{"formula": "W2MoN6", "sg": "R32", "xc": "DFT (r2SCAN)", "unit cell volume (hexagonal axes) [Å³]": 256.5, "number of atoms in the cell": 27}
{"formula": "CoNi3Si8", "sg": "R-3m", "xc": "CHGNet 0.3.0 (machine-learned potential)", "cell volume (hexagonal axes, 36 atoms) [Å³]": 471.5}
{"formula": "LaSi2", "sg": "I4/mmm", "xc": "DFT (PBEsol)", "unit-cell volume (Z = 2) [Å³]": 146.9}
{"formula": "FeCoB", "sg": "Pbcm", "xc": "MACE-MPA-0 (machine-learned potential)", "cell volume (12 atoms) [Å³]": 105.2}
{"formula": "Hf2Ni3As3", "sg": "Pnma", "xc": "DFT (r2SCAN)", "unit cell volume (Z = 4) [Å³]": 483.5, "volume per atom [Å³]": 15.11}
{"formula": "LaAgOSe", "sg": "P4/nmm", "xc": "DFT (r2SCAN)", "cell volume (Z = 2) [Å³]": 160.4}
{"formula": "C18H14AuCl2PSe", "sg": "P-1", "xc": "r2SCAN+rVV10", "volume of the conventional unit cell [Å³]": 871.0, "number of formula units Z": 2}
{"formula": "Sc3Ni4Sn4", "sg": "Immm", "xc": "DFT (r2SCAN)", "unit cell volume (22 atoms) [Å³]": 396.0}
{"formula": "Ru", "xc": "DFT (PBEsol)", "unit cell volume [Å³]": 26.63, "number of atoms in the cell": 2}
{"formula": "Ru2RhNiAl4", "sg": "P4mm", "xc": "mBEEF", "volume of the conventional unit cell (8 atoms) [Å³]": 101.9, "volume per atom [Å³]": 12.74}
{"formula": "Sn2WMoSe8", "sg": "P3m1", "xc": "rev-vdW-DF2", "unit-cell volume [Å³]": 273.5, "number of formula units Z": 1}
{"formula": "NiAs-type CrTe", "sg": "P63/mmc", "xc": "PET-OMat-S (machine-learned potential)", "cell volume V (4 atoms) [Å³]": 93.15}
{"formula": "ScGa3O6", "sg": "Cm", "xc": "DFT (r2SCAN)", "unit cell volume [Å³]": 212.8, "number of formula units Z": 2, "volume per atom [Å³]": 10.64}
{"formula": "In2GaAs3", "sg": "Imm2", "xc": "DFT (PBE)", "cell volume [Å³]": 330.9, "number of formula units Z": 2}
{"formula": "Pd8AgAu", "sg": "P2/m", "xc": "DFT (r2SCAN)", "unit-cell volume (10 atoms) [Å³]": 153.8}
{"formula": "Ba2Ir4In13", "sg": "Cmc21", "xc": "DFT (r2SCAN)", "unit cell volume (76 atoms) [Å³]": 1812}